DFT results

Formula & Space group & Case & Functional & Remark & Result \\
\hline
Ag2HfTeO6 & R3 & holes & r2SCAN + SOC & The undoped crystal's own electrons and holes change the coefficient by 10 μV/K or more up to 10¹⁹ per cm³ at 900 K, and the second set's often at heavier doping and lower temperature too. Those values, of which some even have their sign reversed, hang on the gap, and on giving electrons and holes the same relaxation time. r2SCAN usually makes a gap too narrow. HSE06 gives these bands a gap of 2.31 eV & absolute Seebeck coefficient S(T = 600 K) at doping level N = 1e+18 cm⁻³ 832 uV/K; absolute Seebeck coefficient S(T = 600 K) at doping level N = 1e+19 cm⁻³ 634 uV/K; absolute Seebeck coefficient S(T = 600 K) at doping level N = 1e+20 cm⁻³ 435 uV/K; absolute Seebeck coefficient S(T = 600 K) at doping level N = 1e+21 cm⁻³ 236 uV/K \\
Sr6P3N & R-3 & holes & r2SCAN + SOC & The undoped crystal's own electrons and holes change the coefficient by 10 μV/K or more up to 10¹⁸ per cm³ at 900 K, and the second set's often at heavier doping and lower temperature too. Those values hang on the gap, and on giving electrons and holes the same relaxation time. r2SCAN usually makes a gap too narrow; The holes are so heavy that they may hop rather than move in bands, which the calculation assumes & absolute Seebeck coefficient S(T = 600 K) at doping level N = 1e+18 cm⁻³ 728 uV/K; absolute Seebeck coefficient S(T = 600 K) at doping level N = 1e+19 cm⁻³ 530 uV/K; absolute Seebeck coefficient S(T = 600 K) at doping level N = 1e+20 cm⁻³ 331 uV/K; absolute Seebeck coefficient S(T = 600 K) at doping level N = 1e+21 cm⁻³ 129 uV/K \\
K2NaTlF6 & #225 & electrons & HSE06 + SOC & - & absolute Seebeck coefficient S(T = 600 K) at doping level N = 1e+18 cm⁻³ -542 uV/K; absolute Seebeck coefficient S(T = 600 K) at doping level N = 1e+19 cm⁻³ -345 uV/K; absolute Seebeck coefficient S(T = 600 K) at doping level N = 1e+20 cm⁻³ -162 uV/K; absolute Seebeck coefficient S(T = 600 K) at doping level N = 1e+21 cm⁻³ -45 uV/K \\
zinc silicate-III & #62 & electrons & r2SCAN + SOC & - & absolute Seebeck coefficient S(T = 600 K) at doping level N = 1e+18 cm⁻³ -458 uV/K; absolute Seebeck coefficient S(T = 600 K) at doping level N = 1e+19 cm⁻³ -264 uV/K; absolute Seebeck coefficient S(T = 600 K) at doping level N = 1e+20 cm⁻³ -100 uV/K \\
SrMgO2 & #62 & holes & HSE06 + SOC & - & absolute Seebeck coefficient S(T = 600 K) at doping level N = 1e+18 cm⁻³ 792 uV/K; absolute Seebeck coefficient S(T = 600 K) at doping level N = 1e+19 cm⁻³ 594 uV/K; absolute Seebeck coefficient S(T = 600 K) at doping level N = 1e+20 cm⁻³ 395 uV/K; absolute Seebeck coefficient S(T = 600 K) at doping level N = 1e+21 cm⁻³ 200 uV/K \\
KScF4 (potassium tetrafluoroscandate) & #12 & electrons & r2SCAN + SOC & - & absolute Seebeck coefficient S(T = 600 K) at doping level N = 1e+18 cm⁻³ -704 uV/K; absolute Seebeck coefficient S(T = 600 K) at doping level N = 1e+19 cm⁻³ -505 uV/K; absolute Seebeck coefficient S(T = 600 K) at doping level N = 1e+20 cm⁻³ -305 uV/K; absolute Seebeck coefficient S(T = 600 K) at doping level N = 1e+21 cm⁻³ -98 uV/K \\
NaCl-type tin monoselenide & - & electrons & r2SCAN + SOC & The undoped crystal's own electrons and holes change the coefficient by 10 μV/K or more up to 10¹⁸ per cm³ at 300 K, up to 10¹⁹ at 600 K and up to 10²⁰ at 900 K, and the second set's often at heavier doping and lower temperature too. Those values hang on the gap, and on giving electrons and holes the same relaxation time. r2SCAN usually makes a gap too narrow. HSE06 gives these bands a gap of 0.20 eV & absolute Seebeck coefficient S(T = 600 K) at doping level N = 1e+18 cm⁻³ -44 uV/K; absolute Seebeck coefficient S(T = 600 K) at doping level N = 1e+19 cm⁻³ -126 uV/K; absolute Seebeck coefficient S(T = 600 K) at doping level N = 1e+20 cm⁻³ -165 uV/K; absolute Seebeck coefficient S(T = 600 K) at doping level N = 1e+21 cm⁻³ -57 uV/K \\
LuScO3 (lutetium scandate) & #194 & electrons & r2SCAN + SOC & - & absolute Seebeck coefficient S(T = 600 K) at doping level N = 1e+18 cm⁻³ -691 uV/K; absolute Seebeck coefficient S(T = 600 K) at doping level N = 1e+19 cm⁻³ -492 uV/K; absolute Seebeck coefficient S(T = 600 K) at doping level N = 1e+20 cm⁻³ -294 uV/K; absolute Seebeck coefficient S(T = 600 K) at doping level N = 1e+21 cm⁻³ -103 uV/K \\
CdIn4As4S & #160 & electrons & HSE06 + SOC & - & absolute Seebeck coefficient S(T = 600 K) at doping level N = 1e+18 cm⁻³ -207 uV/K; absolute Seebeck coefficient S(T = 600 K) at doping level N = 1e+19 cm⁻³ -79 uV/K \\
CuHg2GaTe4 & #121 & holes & r2SCAN + SOC & The undoped crystal's own electrons and holes change the coefficient by 10 μV/K or more up to 10¹⁹ per cm³ at 300 K, up to 10¹⁹ at 600 K and up to 10²⁰ at 900 K, and the second set's often at heavier doping and lower temperature too. Those values, of which some even have their sign reversed, hang on the gap, and on giving electrons and holes the same relaxation time. r2SCAN usually makes a gap too narrow & absolute Seebeck coefficient S(T = 600 K) at doping level N = 1e+18 cm⁻³ -53 uV/K; absolute Seebeck coefficient S(T = 600 K) at doping level N = 1e+19 cm⁻³ 119 uV/K; absolute Seebeck coefficient S(T = 600 K) at doping level N = 1e+20 cm⁻³ 161 uV/K; absolute Seebeck coefficient S(T = 600 K) at doping level N = 1e+21 cm⁻³ 60 uV/K \\
La3PtGa5O14 & #150 & electrons & HSE06 + SOC & The electrons are so heavy that they may hop rather than move in bands, which the calculation assumes & absolute Seebeck coefficient S(T = 600 K) at doping level N = 1e+18 cm⁻³ -772 uV/K; absolute Seebeck coefficient S(T = 600 K) at doping level N = 1e+19 cm⁻³ -574 uV/K; absolute Seebeck coefficient S(T = 600 K) at doping level N = 1e+20 cm⁻³ -376 uV/K; absolute Seebeck coefficient S(T = 600 K) at doping level N = 1e+21 cm⁻³ -181 uV/K \\
ordered In0.25Al0.75As & #215 & electrons & r2SCAN + SOC & - & absolute Seebeck coefficient S(T = 600 K) at doping level N = 1e+18 cm⁻³ -591 uV/K; absolute Seebeck coefficient S(T = 600 K) at doping level N = 1e+19 cm⁻³ -394 uV/K; absolute Seebeck coefficient S(T = 600 K) at doping level N = 1e+20 cm⁻³ -210 uV/K; absolute Seebeck coefficient S(T = 600 K) at doping level N = 1e+21 cm⁻³ -80 uV/K \\
HoPtBi & #216 & electrons & HSE06 hybrid DFT & - & absolute Seebeck coefficient S(T = 600 K) at doping level N = 1e+18 cm⁻³ 38 uV/K; absolute Seebeck coefficient S(T = 600 K) at doping level N = 1e+19 cm⁻³ -25 uV/K; absolute Seebeck coefficient S(T = 600 K) at doping level N = 1e+20 cm⁻³ -90 uV/K \\
Cu2InAlSe2S2 & P1 & electrons & r2SCAN + SOC & The undoped crystal's own electrons and holes change the coefficient by 10 μV/K or more up to 10¹⁸ per cm³ at 900 K, and the second set's often at heavier doping and lower temperature too. Those values hang on the gap, and on giving electrons and holes the same relaxation time. r2SCAN usually makes a gap too narrow. HSE06 gives these bands a gap of 1.71 eV & absolute Seebeck coefficient S(T = 600 K) at doping level N = 1e+18 cm⁻³ -354 uV/K; absolute Seebeck coefficient S(T = 600 K) at doping level N = 1e+19 cm⁻³ -172 uV/K; absolute Seebeck coefficient S(T = 600 K) at doping level N = 1e+20 cm⁻³ -57 uV/K \\
Li2Sr6Cr2ON8 & P-1 & electrons & HSE06 + SOC & - & absolute Seebeck coefficient S(T = 600 K) at doping level N = 1e+18 cm⁻³ -702 uV/K; absolute Seebeck coefficient S(T = 600 K) at doping level N = 1e+19 cm⁻³ -504 uV/K; absolute Seebeck coefficient S(T = 600 K) at doping level N = 1e+20 cm⁻³ -309 uV/K; absolute Seebeck coefficient S(T = 600 K) at doping level N = 1e+21 cm⁻³ -137 uV/K \\
Cs2SiAs2 & #72 & holes & r2SCAN + SOC & - & absolute Seebeck coefficient S(T = 600 K) at doping level N = 1e+18 cm⁻³ 587 uV/K; absolute Seebeck coefficient S(T = 600 K) at doping level N = 1e+19 cm⁻³ 390 uV/K; absolute Seebeck coefficient S(T = 600 K) at doping level N = 1e+20 cm⁻³ 205 uV/K; absolute Seebeck coefficient S(T = 600 K) at doping level N = 1e+21 cm⁻³ 68 uV/K \\